DFT results

With r²SCAN+rVV10 shifted to the HSE06 gap, we obtain for Cs3SrCd2Cl9 (P-3m1) an E_onset (direct absorption, α = 1/μm) of 4.98 eV, a calculated absorption onset relative to the band gap of 0.37 eV, an E_onset (direct absorption, α = 10/μm) of 5.79 eV, a direct absorption coefficient at 589 nm of 0.00 per μm and a photovoltaic efficiency limit of a 0.5 μm film from direct optical transitions of 0.0 %.
Calculations on monoclinic NaSeO2Cl (P21/m) with r²SCAN shifted to the HSE06 gap yield an E_onset (direct absorption, α = 1/μm) of 3.66 eV, a calculated absorption onset relative to the band gap of 0.12 eV, an E_onset (direct absorption, α = 10/μm) of 3.83 eV, a direct absorption coefficient at 589 nm of 0.00 per μm and a photovoltaic efficiency limit of a 0.5 μm film from direct optical transitions of 0.7 %.
Calculations on monoclinic CeRbSiS4 (P21) with r²SCAN+rVV10 shifted to the HSE06 gap yield an E_onset (direct absorption, α = 1/μm) of 3.60 eV, a calculated absorption onset relative to the band gap of 0.03 eV, an E_onset (direct absorption, α = 10/μm) of 5.58 eV, a direct absorption coefficient at 589 nm of 0.00 per μm and a photovoltaic efficiency limit of a 0.5 μm film from direct optical transitions of 0.6 %.
With r²SCAN shifted to the HSE06 gap, we obtain for trigonal Bi2AcRb3O6 (P-3m1) an E_onset (direct absorption, α = 1/μm) of 4.27 eV, a calculated absorption onset relative to the band gap of 0.26 eV, an E_onset (direct absorption, α = 10/μm) of 4.32 eV, a direct absorption coefficient at 589 nm of 0.00 per μm and a photovoltaic efficiency limit of a 0.5 μm film from direct optical transitions of 0.0 %.
With r²SCAN+rVV10 shifted to the HSE06 gap, we obtain for triclinic C12H9ClN2O2Ru (P-1) an E_onset (direct absorption, α = 1/μm) of 3.55 eV, a calculated absorption onset relative to the band gap of 0.07 eV, an E_onset (direct absorption, α = 10/μm) of 3.67 eV, a direct absorption coefficient at 589 nm of 0.00 per μm and a photovoltaic efficiency limit of a 0.5 μm film from direct optical transitions of 1.0 %.
Calculations on monoclinic V4MnMgO12 (C2) with r²SCAN+U shifted to the HSE06 gap yield an E_onset (direct absorption, α = 1/μm) of 3.04 eV, a calculated absorption onset relative to the band gap of 0.11 eV, an E_onset (direct absorption, α = 10/μm) of 3.16 eV, a direct absorption coefficient at 589 nm of 0.00 per μm and a photovoltaic efficiency limit of a 0.5 μm film from direct optical transitions of 4.1 %.
With r²SCAN shifted to the HSE06 gap, we obtain for NaEuSiO4 (Pnma) an E_onset (direct absorption, α = 1/μm) of 3.52 eV, a calculated absorption onset relative to the band gap of 0.10 eV, an E_onset (direct absorption, α = 10/μm) of 3.61 eV, a direct absorption coefficient at 589 nm of 0.00 per μm and a photovoltaic efficiency limit of a 0.5 μm film from direct optical transitions of 1.2 %.
Calculations on Ag2CuNiF6 (P21/c) with r²SCAN+U shifted to the HSE06 gap yield an E_onset (direct absorption, α = 1/μm) of 3.89 eV, a calculated absorption onset relative to the band gap of 0.14 eV, an E_onset (direct absorption, α = 10/μm) of 4.63 eV, a direct absorption coefficient at 589 nm of 0.00 per μm and a photovoltaic efficiency limit of a 0.5 μm film from direct optical transitions of 0.1 %.
Calculations on triclinic FeTlCl5 (P-1) with r²SCAN+U+rVV10 shifted to the HSE06 gap yield an E_onset (direct absorption, α = 1/μm) of 2.94 eV, a calculated absorption onset relative to the band gap of 0.18 eV, an E_onset (direct absorption, α = 10/μm) of 3.04 eV, a direct absorption coefficient at 589 nm of 0.00 per μm and a photovoltaic efficiency limit of a 0.5 μm film from direct optical transitions of 4.9 %.
Calculations on Ba3MnTa2O9 (P-3m1) with r²SCAN+U shifted to the HSE06 gap yield an E_onset (direct absorption, α = 1/μm) of 3.96 eV, a calculated absorption onset relative to the band gap of 0.43 eV, an E_onset (direct absorption, α = 10/μm) of 5.27 eV, a direct absorption coefficient at 589 nm of 0.00 per μm and a photovoltaic efficiency limit of a 0.5 μm film from direct optical transitions of 0.1 %.
Calculations on monoclinic K3CsAs2O5 (Cm) with r²SCAN shifted to the HSE06 gap yield an E_onset (direct absorption, α = 1/μm) of 4.40 eV, a calculated absorption onset relative to the band gap of 0.07 eV, an E_onset (direct absorption, α = 10/μm) of 4.68 eV, a direct absorption coefficient at 589 nm of 0.00 per μm and a photovoltaic efficiency limit of a 0.5 μm film from direct optical transitions of 0.0 %.
Calculations on C13H19NO3 (P21) with r²SCAN+rVV10 shifted to the HSE06 gap yield an E_onset (direct absorption, α = 1/μm) of 4.67 eV, a calculated absorption onset relative to the band gap of 0.15 eV, an E_onset (direct absorption, α = 10/μm) of 5.08 eV, a direct absorption coefficient at 589 nm of 0.00 per μm and a photovoltaic efficiency limit of a 0.5 μm film from direct optical transitions of 0.0 %.
Calculations on Y(ClO4)3 (P63/m) with r²SCAN shifted to the HSE06 gap yield an E_onset (direct absorption, α = 1/μm) of 7.43 eV, a calculated absorption onset relative to the band gap of 0.09 eV, an E_onset (direct absorption, α = 10/μm) of 7.75 eV, a direct absorption coefficient at 589 nm of 0.00 per μm and a photovoltaic efficiency limit of a 0.5 μm film from direct optical transitions of 0.0 %.
With r²SCAN+rVV10 shifted to the HSE06 gap, we obtain for monoclinic CeK2Cl8 (C2/m) an E_onset (direct absorption, α = 1/μm) of 3.22 eV, a calculated absorption onset relative to the band gap of 0.21 eV, an E_onset (direct absorption, α = 10/μm) of 3.59 eV, a direct absorption coefficient at 589 nm of 0.00 per μm and a photovoltaic efficiency limit of a 0.5 μm film from direct optical transitions of 2.5 %.
With r²SCAN+rVV10 shifted to the HSE06 gap, we obtain for LaBiCl6 (C2/m) an E_onset (direct absorption, α = 1/μm) of 4.71 eV, a calculated absorption onset relative to the band gap of 0.01 eV, an E_onset (direct absorption, α = 10/μm) of 4.77 eV, a direct absorption coefficient at 589 nm of 0.00 per μm and a photovoltaic efficiency limit of a 0.5 μm film from direct optical transitions of 0.0 %.
With r²SCAN+U shifted to the HSE06 gap, we obtain for trigonal ScMnLiF6 (P-31c) an E_onset (direct absorption, α = 1/μm) of 6.47 eV, a calculated absorption onset relative to the band gap of 0.02 eV, an E_onset (direct absorption, α = 10/μm) of 6.55 eV, a direct absorption coefficient at 589 nm of 0.00 per μm and a photovoltaic efficiency limit of a 0.5 μm film from direct optical transitions of 0.0 %.
Calculations on C4H14N2O10Te2V2 (P21/c) with r²SCAN+U+rVV10 shifted to the HSE06 gap yield an E_onset (direct absorption, α = 1/μm) of 4.42 eV, a calculated absorption onset relative to the band gap of 0.12 eV, an E_onset (direct absorption, α = 10/μm) of 4.45 eV, a direct absorption coefficient at 589 nm of 0.00 per μm and a photovoltaic efficiency limit of a 0.5 μm film from direct optical transitions of 0.0 %.
Calculations on CaVF7 (P21/m) with r²SCAN shifted to the HSE06 gap yield an E_onset (direct absorption, α = 1/μm) of 4.57 eV, a calculated absorption onset relative to the band gap of 0.15 eV, an E_onset (direct absorption, α = 10/μm) of 4.86 eV, a direct absorption coefficient at 589 nm of 0.00 per μm and a photovoltaic efficiency limit of a 0.5 μm film from direct optical transitions of 0.0 %.
With r²SCAN shifted to the HSE06 gap, we obtain for trigonal WSc2O6 (P321) an E_onset (direct absorption, α = 1/μm) of 4.67 eV, a calculated absorption onset relative to the band gap of 0.12 eV, an E_onset (direct absorption, α = 10/μm) of 4.83 eV, a direct absorption coefficient at 589 nm of 0.00 per μm and a photovoltaic efficiency limit of a 0.5 μm film from direct optical transitions of 0.0 %.
Calculations on KLi2VCl6 (R-3) with r²SCAN+U+rVV10 shifted to the HSE06 gap yield an E_onset (direct absorption, α = 1/μm) of 3.13 eV, a calculated absorption onset relative to the band gap of 0.16 eV, an E_onset (direct absorption, α = 10/μm) of 5.73 eV, a direct absorption coefficient at 589 nm of 0.00 per μm and a photovoltaic efficiency limit of a 0.5 μm film from direct optical transitions of 1.2 %.
With r²SCAN+rVV10 shifted to the HSE06 gap, we obtain for monoclinic C12H10Co2O11S2 (C2/c) an E_onset (direct absorption, α = 1/μm) of 3.50 eV, a calculated absorption onset relative to the band gap of 0.09 eV, an E_onset (direct absorption, α = 10/μm) of 4.16 eV, a direct absorption coefficient at 589 nm of 0.00 per μm and a photovoltaic efficiency limit of a 0.5 μm film from direct optical transitions of 1.2 %.
Calculations on orthorhombic Na5SbS4Cl2 (Amm2) with r²SCAN+rVV10 shifted to the HSE06 gap yield an E_onset (direct absorption, α = 1/μm) of 3.71 eV, a calculated absorption onset relative to the band gap of 0.35 eV, an E_onset (direct absorption, α = 10/μm) of 3.87 eV, a direct absorption coefficient at 589 nm of 0.00 per μm and a photovoltaic efficiency limit of a 0.5 μm film from direct optical transitions of 0.6 %.
Calculations on YSBr (Pmmn) with r²SCAN+rVV10 shifted to the HSE06 gap yield an E_onset (direct absorption, α = 1/μm) of 4.26 eV, a calculated absorption onset relative to the band gap of 0.41 eV, an E_onset (direct absorption, α = 10/μm) of 4.38 eV, a direct absorption coefficient at 589 nm of 0.00 per μm and a photovoltaic efficiency limit of a 0.5 μm film from direct optical transitions of 0.0 %.
Calculations on tetragonal Mg2Fr3F7 (I4/mmm) with r²SCAN shifted to the HSE06 gap yield an E_onset (direct absorption, α = 1/μm) of 7.61 eV, a calculated absorption onset relative to the band gap of 0.13 eV, an E_onset (direct absorption, α = 10/μm) of 8.83 eV, a direct absorption coefficient at 589 nm of 0.00 per μm and a photovoltaic efficiency limit of a 0.5 μm film from direct optical transitions of 0.0 %.